DFT results

* PdSn3 [Cmce], 119Sn Mössbauer spectrum: r²SCAN average isomer shift relative to CaSnO3 or SnO2 2.45 mm/s